First-principles data

When Y2PdMn3Al4 in P-4m2 is calculated with DFT-PBEsol (remark: another spin order may be lower), the magnetic moment is 8.64 μB/formula unit.